compound, space group, system, method, remark, result
BeZn4S3Te2, "R3m, No. 160", +1% biaxial strain in the (10-10) plane, PET-OMat-S (machine-learned potential), -, V/N 23 Å³ per atom
InAl3P4, P-43m, at 600 K, r2SCAN, -, median mean free path of heat-carrying phonons 79 nm; median phonon group velocity (heat-carrying modes) 3.3 km/s; median τ of heat-carrying phonons 25 ps
NiPtSe4, "P2/m, No. 10", -, HSE06, -, computed VBM–CBM gap 0.0 eV
Mg2ScCr3S8, R-3m, at 600 K, r2SCAN, -, κ_lat 7.0 W m⁻¹ K⁻¹; lattice contribution to thermal conductivity in the isotopically pure limit 7.0 W m⁻¹ K⁻¹; lattice thermal conductivity at a crystallite size of 100 nm 4.2 W m⁻¹ K⁻¹; lattice contribution to the thermal diffusivity 3.4 mm²/s; volumetric specific heat at constant volume 2.05 MJ/(m³ K); heat-capacity-weighted mean anharmonic linewidth relative to frequency (%) 1.6
cadmium germanium nitride (CdGeN2), "I-42d, No. 122", at 300 K, r2SCAN, -, cubic-to-harmonic force ratio in percent at classical thermal displacements 15; Γ_4ph as a percentage of Γ_total for heat-carrying phonons 5; percentage contribution of tunneling to thermal conductivity 1
Ba5SrTe6, "C2/m, No. 12", n-type conduction, HSE06+SOC, -, absolute Seebeck coefficient S(T = 300 K) at doping level N = 1e+18 cm⁻³ -484 μV K⁻¹; absolute Seebeck coefficient S(T = 300 K) at doping level N = 1e+19 cm⁻³ -289 μV K⁻¹; absolute Seebeck coefficient S(T = 300 K) at doping level N = 1e+20 cm⁻³ -116 μV K⁻¹; absolute Seebeck coefficient S(T = 300 K) at doping level N = 1e+21 cm⁻³ -25 μV K⁻¹
Rb2MnBr2Cl2, "Cmm2, No. 35", 2 + 2 superlattice, r2SCAN, not the ground state, B_0 20 GPa
CaNbRu2, "P4/mmm, No. 123", ruthenium-99 Mössbauer spectra, r2SCAN, -, chemical isomer shift of Ru relative to ruthenium metal -0.09 mm/s; Ru quadrupole coupling constant 0.15 mm/s; V_zz at the Ru nucleus 1.93 ×10²¹ V/m²; EFG asymmetry parameter η at the Ru site 0.00